DFT results

Task: estimate the r2SCAN result for Mn2GaB2 (space group Cmmm).
Answer: shear elastic modulus 105 GPa and Young's modulus 251 GPa